DFT results

Q: What does PBEsol give for AlIn$_3$P$_3$As in Pm?
A: The unit cell volume is 197.3 Å³ and the number of formula units Z is 1.

Q: What does HSE06 give for CaZn$_2$N$_2$ in P$\bar{3}$m1?
A: The volume of the conventional unit cell is 61.65 Å³ and the number of atoms in the cell is 5.

Q: What does SevenNet-0 (machine-learned potential) give for ZrRh2Cu in I4/mmm?
A: The conventional cell volume (8 atoms) is 123.3 Å³.

Task: estimate the SevenNet-0 (machine-learned potential) result for Ni$_3$Fe in Pmmn.
Answer: unit-cell volume (Z = 2) 87.78 Å³

Q: What does CHGNet 0.3.0+D3(BJ) (machine-learned potential) give for tungsten disulfide (WS$_2$) in P$\bar{6}$m2?
A: The conventional cell volume is 55.53 Å³ and the number of formula units Z is 1.

Task: estimate the PBEsol result for BaSrPt$_2$Te$_2$ in Imm2.
Answer: conventional cell volume 647.4 Å³ and number of atoms in the cell 24

Q: What does MACE-MPA-0+D3(BJ) (machine-learned potential) give for Ba$_2$CuO$_2$Br in R$\bar{3}$m?
A: The unit cell volume (hexagonal axes, 18 atoms) is 474.7 Å³.

Q: What does r2SCAN+rVV10 give for Au4S in Pm?
A: The volume of the conventional unit cell (75 atoms) is 1478 Å³ and the volume per atom is 19.71 Å³.

Q: What does r2SCAN give for BaInAlGe$_2$ in P3m1?
A: The conventional cell volume is 133.9 Å³ and the number of atoms in the cell is 5.

Task: estimate the PBEsol result for In$_4$N$_3$P in Cm.
Answer: conventional cell volume 282.9 Å³ and number of formula units Z 2

Q: What does MACE-MPA-0 (machine-learned potential) give for RuPd$_5$ in P$\bar{6}$2m?
A: The unit cell volume is 90.89 Å³, the number of formula units Z is 1 and the volume per atom is 15.15 Å³.

Task: estimate the PBE result for Ta3SbO10 in P4mm.
Answer: unit cell volume (14 atoms) 265.2 Å³